* orthorhombic Ba₂SiS₄ (barium orthothiosilicate) (Pnma): r²SCAN+rVV10 ΔE_hull 0.0 meV atom⁻¹, E_coh per atom 5.00 eV atom⁻¹, crystallographic density D_x 3.94 g/cm3; vs experimental value: density 3.88 g/cm³ (orthorhombic, direct density measurement)